Calculated properties

Q: What does r²SCAN+rVV10 give for Ca2ZnTe (Fm-3m)?
A: The energy width ΔE of the transparent range above the lowest plasmon resonance is 0.00 eV, the spectral width of the hyperbolic region is 0.00 eV, the C* (CIE L*C*h) is 25, the CIE L* is 72, the CIELAB a* is 10 and the CIE 1976 colour parameter b* is 23.

Q: What does r2SCAN meta-GGA give for LiCaAg (Pnma)?
A: The energy width ΔE of the transparent range above the lowest plasmon resonance is 0.00 eV, the spectral width of the hyperbolic region is 0.00 eV, the C* (CIE L*C*h) is 10, the CIE L* is 92, the CIELAB a* is -2 and the CIE 1976 colour parameter b* is 9.

Task: estimate the r²SCAN+rVV10 result for Lu2SbO2 (I4/mmm).
Answer: energy width ΔE of the transparent range above the lowest plasmon resonance 0.67 eV, spectral width of the hyperbolic region 2.00 eV, C* (CIE L*C*h) 54, CIE L* 72, CIELAB a* 18 and CIE 1976 colour parameter b* 51

Q: What does r2SCAN meta-GGA give for ZrBrCl2 (Cmcm)?
A: The energy width ΔE of the transparent range above the lowest plasmon resonance is 2.26 eV, the spectral width of the hyperbolic region is 1.82 eV, the C* (CIE L*C*h) is 33, the CIE L* is 48, the CIELAB a* is 27 and the CIE 1976 colour parameter b* is 20.